Calculated properties

According to GFN1-xTB (tight binding), B₅P₂As₂Sb (R3m, No. 160) has a C13 of 56.54 GPa, a C33 of 343.3 GPa, a C44 of 103.7 GPa, a Poisson's ratio ν_H in the Hill approximation of 0.190, a Vickers hardness (empirical model) of 17.87 GPa and a polycrystalline longitudinal elastic wave velocity v_l of 7.984 km s⁻¹.